{"formula": "intermetallic CrZnAl₂", "sg": "I4/mmm, tetragonal", "xc": "DFT (r2SCAN)", "formation energy relative to the convex hull [meV/atom]": 64, "E_coh [eV per atom]": 3.13, "total density of states (TDOS) at E_F [per eV per atom]": 0.38, "unrenormalised electronic heat capacity coefficient [mJ/(mol K²)]": 3.60, "density [g/cm3]": 4.87}
{"formula": "MgZn₂Te₃ (magnesium zinc telluride)", "sg": "Cc, monoclinic", "xc": "r2SCAN+rVV10", "heat capacity C_v at 50 K [J/(mol K)]": 60.6, "heat capacity C_v at 100 K [J/(mol K)]": 106.2, "heat capacity C_v at 200 K [J/(mol K)]": 135.6, "heat capacity C_v at 298 K [J/(mol K)]": 142.8, "heat capacity C_v at 600 K [J/(mol K)]": 148.2, "heat capacity C_v at 1000 K [J/(mol K)]": 148.8}
{"formula": "Zn₂SiO₄ phase II", "xc": "DFT (r2SCAN)", "heat capacity C_v at 50 K [J/(mol K)]": 18.9, "heat capacity C_v at 100 K [J/(mol K)]": 51.1, "heat capacity C_v at 200 K [J/(mol K)]": 95.9, "heat capacity C_v at 298 K [J/(mol K)]": 122.5, "heat capacity C_v at 600 K [J/(mol K)]": 156.1, "heat capacity C_v at 1000 K [J/(mol K)]": 167.3, "measured": "Zn2SiO4 (willemite, R-3): heat capacity = 123.3 J/(mol K) (298 K)"}
{"formula": "Zr₈Bi₂S (zirconium bismuth sulfide)", "sg": "C2/m, monoclinic", "xc": "DFT (r2SCAN)", "formation energy relative to the convex hull [meV/atom]": 23, "E_coh [eV per atom]": 5.37, "total density of states (TDOS) at E_F [per eV per atom]": 0.64, "unrenormalised electronic heat capacity coefficient [mJ/(mol K²)]": 16.5, "density [g/cm3]": 7.76, "SOC-corrected formation energy [eV per atom]": -0.537}
{"formula": "CaCdGe (calcium cadmium germanide)", "sg": "P6̄2m, hexagonal", "xc": "DFT (r2SCAN)", "heat capacity C_v at 50 K [J/(mol K)]": 28.8, "heat capacity C_v at 100 K [J/(mol K)]": 54.9, "heat capacity C_v at 200 K [J/(mol K)]": 68.7, "heat capacity C_v at 298 K [J/(mol K)]": 72.0, "heat capacity C_v at 600 K [J/(mol K)]": 74.1, "heat capacity C_v at 1000 K [J/(mol K)]": 74.7}
{"formula": "intermetallic Sr₂PdAg₃Ga₄", "sg": "P4̄m2, tetragonal", "xc": "DFT (r2SCAN)", "formation energy relative to the convex hull [meV/atom]": 64, "E_coh [eV per atom]": 3.18, "total density of states (TDOS) at E_F [per eV per atom]": 0.50, "unrenormalised electronic heat capacity coefficient [mJ/(mol K²)]": 11.9, "density [g/cm3]": 6.87}
{"formula": "NiC₄N₆", "sg": "P4₂/mnm, tetragonal", "xc": "DFT (r2SCAN)", "heat capacity C_v at 50 K [J/(mol K)]": 32, "heat capacity C_v at 100 K [J/(mol K)]": 79, "heat capacity C_v at 200 K [J/(mol K)]": 140, "heat capacity C_v at 298 K [J/(mol K)]": 172, "heat capacity C_v at 600 K [J/(mol K)]": 218, "heat capacity C_v at 1000 K [J/(mol K)]": 243}
{"formula": "LaFe₃Ge₂ (lanthanum iron germanide)", "sg": "P6₃/mmc, hexagonal", "xc": "DFT (r2SCAN)", "formation energy relative to the convex hull [meV/atom]": 32, "E_coh [eV per atom]": 4.66, "total density of states (TDOS) at E_F [per eV per atom]": 0.54, "unrenormalised electronic heat capacity coefficient [mJ/(mol K²)]": 7.56, "density [g/cm3]": 7.24}
{"formula": "Rb2PbPuSe4", "sg": "P2/m", "xc": "r2SCAN+rVV10", "vibrational entropy S_vib at T = 50 K [J/(mol K)]": 70.4, "vibrational entropy S_vib at T = 100 K [J/(mol K)]": 168.8, "vibrational entropy S_vib at T = 200 K [J/(mol K)]": 294.4, "vibrational entropy S_vib at T = 298 K [J/(mol K)]": 371.2, "vibrational entropy S_vib at T = 600 K [J/(mol K)]": 509.6, "vibrational entropy S_vib at T = 1000 K [J/(mol K)]": 611.2}
{"formula": "intermetallic ScRhPtCu", "sg": "Pmmm, orthorhombic", "xc": "DFT (r2SCAN)", "formation energy relative to the convex hull [meV/atom]": 0.0, "E_coh [eV per atom]": 5.55, "total density of states (TDOS) at E_F [per eV per atom]": 0.50, "unrenormalised electronic heat capacity coefficient [mJ/(mol K²)]": 4.68, "density [g/cm3]": 11.49, "SOC-corrected formation energy [eV per atom]": -0.778}
{"formula": "RhCu4Al5", "sg": "P4/m", "case": "(110) surface, 9.3 Å film", "xc": "PBEsol+DMFT", "γ_el [mJ/(mol K²)]": 9.98}
{"formula": "epsilon-Ni₃N", "xc": "PBEsol+DMFT", "γ_el [mJ/(mol K²)]": 7.960}